HSE06+D3(BJ) predicts that Ge3S3SeTe2 [P31m] has a unit-cell volume (9 atoms) of 194.9 Å³.

PET-MAD-S 1.6 (machine-learned potential) predicts that Sc4InC2S [P-6m2] has a unit-cell volume (8 atoms) of 135.7 Å³.